rhombohedral Ba₂MgB₂O₆ (space group R3̄m), substitutional N on the O site
functional: DD-RSH-CAM
(1+/0) level relative to the valence band maximum: 2.15 eV
donor ionization energy (1+/0): 6.32 eV
acceptor ionization energy (0/1-): 4.22 eV
(0/1-) level's depth below the conduction band minimum: 4.24 eV